Computed values

Calculations on BiZnInS4 in Imma, no. 74 with r²SCAN yield a strongest IR peak position of 162 cm⁻¹, an intensity of the strongest IR band of 899 km/mol, a total infrared intensity of 3685 km/mol and a highest infrared-active longitudinal optical mode frequency of 329 cm⁻¹.